Calculated properties

Formula; Space group; Functional; Density ρ [g/cc]; Energy of cohesion [eV/atom]
YZrONS; P3m1; DFT-r2SCAN; 5.22; 6.76